Simulation summary

## Sc2TeO6 (space group P321), T/K = 600
r2SCAN results
lattice contribution to the thermal conductivity: 3.8 W/m·K
isotopically pure lattice thermal conductivity: 3.8 W/m·K
κ_L at 100 nm grain size: 3.0 W/m·K
phonon thermal diffusivity: 1.2 mm²/s
volumetric specific heat at constant volume: 3.20 MJ/(m³ K)
heat-capacity-weighted relative anharmonic linewidth (% of phonon frequency): 2.9

## Bi2FeInO6 (space group R3), at 300 K
r2SCAN+U results
lattice contribution to the thermal conductivity parallel to a: 3.0 W/m·K
κ_lat (b axis): 3.0 W/m·K
lattice thermal conductivity along [001]: 2.9 W/m·K

## SrCo3P4O14 (space group P21/c), T/K = 300
r2SCAN+U results
lattice contribution to the thermal conductivity: 2.9 W/m·K
isotopically pure lattice thermal conductivity: 2.9 W/m·K
κ_L at 100 nm grain size: 2.3 W/m·K
phonon thermal diffusivity: 1.2 mm²/s
volumetric specific heat at constant volume: 2.37 MJ/(m³ K)
heat-capacity-weighted relative anharmonic linewidth (% of phonon frequency): 2.0

## Ca3Fe2N4 (space group Imm2), at 600 K
r2SCAN results
lattice contribution to the thermal conductivity parallel to a: 1.8 W/m·K
κ_lat (b axis): 2.6 W/m·K
lattice thermal conductivity along [001]: 1.2 W/m·K

## Ruddlesden-Popper MnSr2O4, T/K = 300
r2SCAN+U results
lattice contribution to the thermal conductivity parallel to a: 12 W/m·K
κ_lat (b axis): 12 W/m·K
lattice thermal conductivity along [001]: 7.7 W/m·K

## marcasite-type RuTe2 (space group Pnnm), T/K = 300
r2SCAN results
lattice contribution to the thermal conductivity: 23 W/m·K
isotopically pure lattice thermal conductivity: 27 W/m·K
κ_L at 100 nm grain size: 13 W/m·K
phonon thermal diffusivity: 14 mm²/s
volumetric specific heat at constant volume: 1.69 MJ/(m³ K)
heat-capacity-weighted relative anharmonic linewidth (% of phonon frequency): 0.20

## In2SbAs (space group P-4m2), at 600 K
r2SCAN+rVV10 results
lattice contribution to the thermal conductivity parallel to a: 5.3 W/m·K
κ_lat (b axis): 5.3 W/m·K
lattice thermal conductivity along [001]: 4.7 W/m·K

## ZrHf3S8 (space group R-3m), T/K = 300
r2SCAN+rVV10 results
lattice contribution to the thermal conductivity parallel to a: 12 W/m·K
κ_lat (b axis): 12 W/m·K
lattice thermal conductivity along [001]: 2.1 W/m·K

## NdBa2SbO6 (space group R-3), T/K = 300
r2SCAN results
lattice contribution to the thermal conductivity: 1.4 W/m·K
isotopically pure lattice thermal conductivity: 1.4 W/m·K
κ_L at 100 nm grain size: 1.4 W/m·K
phonon thermal diffusivity: 0.65 mm²/s
volumetric specific heat at constant volume: 2.17 MJ/(m³ K)
heat-capacity-weighted relative anharmonic linewidth (% of phonon frequency): 4.5

## Al2Ca2O5 (space group Fmmm), T/K = 300
r2SCAN results
lattice contribution to the thermal conductivity: 5.6 W/m·K
isotopically pure lattice thermal conductivity: 5.6 W/m·K
κ_L at 100 nm grain size: 4.0 W/m·K
phonon thermal diffusivity: 2.1 mm²/s
volumetric specific heat at constant volume: 2.65 MJ/(m³ K)
heat-capacity-weighted relative anharmonic linewidth (% of phonon frequency): 3.4

## SrCu(SeO3)2 (space group C2/c), at 300 K
r2SCAN results
lattice contribution to the thermal conductivity: 2.8 W/m·K
isotopically pure lattice thermal conductivity: 2.8 W/m·K
κ_L at 100 nm grain size: 2.2 W/m·K
phonon thermal diffusivity: 1.3 mm²/s
volumetric specific heat at constant volume: 2.09 MJ/(m³ K)
heat-capacity-weighted relative anharmonic linewidth (% of phonon frequency): 2.4

## β-GaSe, T/K = 600
r2SCAN+rVV10 results
lattice contribution to the thermal conductivity: 8.2 W/m·K
isotopically pure lattice thermal conductivity: 8.4 W/m·K
κ_L at 100 nm grain size: 4.8 W/m·K
phonon thermal diffusivity: 5.0 mm²/s
volumetric specific heat at constant volume: 1.66 MJ/(m³ K)
heat-capacity-weighted relative anharmonic linewidth (% of phonon frequency): 1.7